crystal	space group	method	result
MnRuSn4	I422	r2SCAN meta-GGA	unit cell volume 240.5 Å³; number of atoms in the cell 12
scheelite-type ReCsO$_4$	-	DFT (PBE)	unit cell volume (24 atoms) 552.7 Å³
Rh$_4$Co$_3$FeSc$_4$	P2/m	PET-OMat-S (machine-learned potential)	unit cell volume 182.8 Å³; number of atoms in the cell 12
Al$_2$CuRu	R3m	revTPSS	unit cell volume (hexagonal axes) 164.1 Å³; number of atoms in the cell 12; volume per atom 13.67 Å³
Zn$_2$CdS$_2$Se	P3m1	DFT (PBEsol)	unit cell volume 131.9 Å³; number of formula units Z 1; volume per atom 21.98 Å³
AlNdGe	I4$_1$md	r2SCAN meta-GGA	unit cell volume 267.0 Å³; number of atoms in the cell 12
RbAgI2O6	Pm	DFT (PBEsol)	unit cell volume 177.9 Å³; number of atoms in the cell 10
BaScSiH	P-6m2	PET-OMat-S (machine-learned potential)	unit cell volume 90.92 Å³; number of formula units Z 1